Task: estimate the r²SCAN result for LaAgSn in P63/mmc.
Answer: distance between the nearest silver and tin atoms 2.76 Å and distance between the nearest lanthanum and silver atoms 3.45 Å

Q: What does r²SCAN give for Cs2SrCu2H6 in R-3m?
A: The distance between the nearest copper and hydrogen atoms is 1.61 Å, the distance between the nearest strontium and hydrogen atoms is 2.45 Å and the distance between the nearest cesium and hydrogen atoms is 3.16 Å.

Task: estimate the r²SCAN+rVV10 result for C8H8Br2 in P21/c.
Answer: distance between the nearest carbon and hydrogen atoms 1.08 Å, smallest carbon–carbon separation d_min 1.39 Å and distance between the nearest carbon and bromine atoms 2.00 Å

Q: What does r²SCAN give for Sr2MgNbO6 in Fm-3m?
A: The distance between the nearest niobium and oxygen atoms is 1.97 Å, the distance between the nearest magnesium and oxygen atoms is 2.03 Å and the distance between the nearest strontium and oxygen atoms is 2.83 Å.

Q: What does r²SCAN give for VRuRh6 in P4/mmm?
A: The smallest rhodium–rhodium separation d_min is 2.66 Å, the distance between the nearest vanadium and rhodium atoms is 2.67 Å and the distance between the nearest ruthenium and rhodium atoms is 2.68 Å.

Task: estimate the r²SCAN+rVV10 result for Ag2SiTe2Se in Cmc21.
Answer: distance between the nearest silicon and selenium atoms 2.35 Å, distance between the nearest silicon and tellurium atoms 2.47 Å and distance between the nearest silver and selenium atoms 2.66 Å

Q: What does r²SCAN+rVV10 give for CuTiPSe5 in P-1?
A: The distance between the nearest phosphorus and selenium atoms is 2.12 Å, the distance between the nearest copper and selenium atoms is 2.36 Å and the distance between the nearest titanium and selenium atoms is 2.48 Å.

Q: What does r²SCAN+rVV10 give for ZrWMoO8 in P3m1?
A: The distance between the nearest molybdenum and oxygen atoms is 1.70 Å, the distance between the nearest tungsten and oxygen atoms is 1.72 Å and the distance between the nearest zirconium and oxygen atoms is 2.08 Å.

Task: estimate the r²SCAN+U result for KBe2CrF8 in R-3.
Answer: distance between the nearest beryllium and fluorine atoms 1.48 Å, distance between the nearest chromium and fluorine atoms 1.91 Å and distance between the nearest potassium and fluorine atoms 2.82 Å

Q: What does r²SCAN give for SrPdGe in P-6m2?
A: The distance between the nearest palladium and germanium atoms is 2.48 Å and the distance between the nearest strontium and palladium atoms is 3.36 Å.

Task: estimate the r²SCAN+rVV10 result for Sr2In2Bi2As in C2/m.
Answer: distance between the nearest indium and arsenic atoms 2.66 Å, distance between the nearest strontium and arsenic atoms 3.07 Å and distance between the nearest indium and bismuth atoms 3.14 Å

Task: estimate the r²SCAN result for Sr2PdPt3Ga4 in P-4m2.
Answer: distance between the nearest platinum and gallium atoms 2.52 Å, distance between the nearest palladium and gallium atoms 2.53 Å and distance between the nearest strontium and palladium atoms 3.34 Å

Task: estimate the r²SCAN result for Ba4SrCa in P2/m.
Answer: smallest barium–barium separation d_min 4.12 Å, distance between the nearest barium and calcium atoms 4.22 Å and smallest strontium–strontium separation d_min 4.25 Å

Q: What does r²SCAN give for LaCu4Ag8 in I4/mmm?
A: The smallest copper–copper separation d_min is 2.58 Å, the distance between the nearest copper and silver atoms is 2.66 Å, the smallest silver–silver separation d_min is 2.78 Å and the distance between the nearest lanthanum and silver atoms is 3.23 Å.

Q: What does r²SCAN give for Y2Co3Ge in R-3m?
A: The smallest cobalt–cobalt separation d_min is 2.55 Å, the distance between the nearest cobalt and germanium atoms is 2.65 Å and the distance between the nearest yttrium and cobalt atoms is 2.99 Å.

Task: estimate the r²SCAN result for NbO2 in Pbca.
Answer: distance between the nearest niobium and oxygen atoms 2.02 Å

Q: What does r²SCAN+U give for K2NaMnF6 in I4/mmm?
A: The distance between the nearest manganese and fluorine atoms is 1.86 Å, the distance between the nearest sodium and fluorine atoms is 2.21 Å and the distance between the nearest potassium and fluorine atoms is 2.88 Å.

Task: estimate the r²SCAN+rVV10 result for Fr2TlAs in Amm2.
Answer: distance between the nearest thallium and arsenic atoms 2.79 Å and distance between the nearest francium and arsenic atoms 3.79 Å

Task: estimate the r²SCAN result for CuAg6 in C2/m.
Answer: distance between the nearest copper and silver atoms 2.71 Å and smallest silver–silver separation d_min 2.80 Å

Task: estimate the r²SCAN result for ZrFe4Ga8 in I4/mmm.
Answer: distance between the nearest iron and gallium atoms 2.51 Å and distance between the nearest zirconium and gallium atoms 2.90 Å

Q: What does r²SCAN+rVV10 give for Sn3SeS3 in Cmcm?
A: The distance between the nearest tin and selenium atoms is 2.67 Å and the distance between the nearest tin and sulfur atoms is 2.69 Å.

Q: What does r²SCAN give for LiCuPuS3 in P21/m?
A: The distance between the nearest copper and sulfur atoms is 2.28 Å, the distance between the nearest lithium and sulfur atoms is 2.53 Å and the distance between the nearest plutonium and sulfur atoms is 2.67 Å.

Task: estimate the r²SCAN result for CsNbV2O8 in P21/m.
Answer: distance between the nearest vanadium and oxygen atoms 1.60 Å, distance between the nearest niobium and oxygen atoms 1.92 Å and distance between the nearest cesium and oxygen atoms 3.03 Å

Task: estimate the r²SCAN+rVV10 result for C8H21NO4S in P-1.
Answer: distance between the nearest hydrogen and oxygen atoms 1.00 Å, distance between the nearest hydrogen and nitrogen atoms 1.03 Å, distance between the nearest carbon and hydrogen atoms 1.09 Å and distance between the nearest oxygen and sulfur atoms 1.45 Å

Q: What does r²SCAN+U give for NiRhO2 in Pmmm?
A: The distance between the nearest nickel and oxygen atoms is 1.86 Å and the distance between the nearest rhodium and oxygen atoms is 2.02 Å.

Q: What does r²SCAN give for LaCm3(PO4)4 in Cm?
A: The distance between the nearest phosphorus and oxygen atoms is 1.54 Å, the d_NN(Cm–O) is 2.39 Å and the distance between the nearest lanthanum and oxygen atoms is 2.43 Å.

Task: estimate the r²SCAN+U+rVV10 result for Rb2CuBrCl3 in Aea2.
Answer: distance between the nearest copper and chlorine atoms 2.26 Å, distance between the nearest copper and bromine atoms 2.53 Å and distance between the nearest rubidium and chlorine atoms 3.30 Å

Task: estimate the r²SCAN result for BaNiRhCu in R3m.
Answer: distance between the nearest nickel and rhodium atoms 2.45 Å, distance between the nearest rhodium and copper atoms 2.48 Å and distance between the nearest barium and nickel atoms 2.95 Å

Q: What does r²SCAN+U give for SrGaMoO5 in C2/c?
A: The distance between the nearest gallium and oxygen atoms is 1.83 Å, the distance between the nearest molybdenum and oxygen atoms is 1.93 Å and the distance between the nearest strontium and oxygen atoms is 2.48 Å.

Q: What does r²SCAN give for Sc2PdGa3 in Fmmm?
A: The distance between the nearest palladium and gallium atoms is 2.49 Å, the distance between the nearest scandium and gallium atoms is 2.95 Å and the distance between the nearest scandium and palladium atoms is 2.96 Å.

Q: What does r²SCAN give for Sc4SiTe2Se in P2/m?
A: The distance between the nearest scandium and silicon atoms is 2.64 Å, the distance between the nearest scandium and selenium atoms is 2.75 Å and the distance between the nearest scandium and tellurium atoms is 2.93 Å.

Q: What does r²SCAN give for Pd5Au6Bi in Immm?
A: The distance between the nearest palladium and gold atoms is 2.77 Å and the distance between the nearest palladium and bismuth atoms is 2.81 Å.